First-principles data

With r²SCAN + spin-orbit coupling, we obtain for n-type conduction in ZrCaTeO₆ (P3̄1c) a (PF/τ)_max (300 K) of 9.7 ×10¹⁰ W/(m K² s), a (PF/τ)_max (600 K) of 19 ×10¹⁰ W/(m K² s) and a (PF/τ)_max (900 K) of 24 ×10¹⁰ W/(m K² s).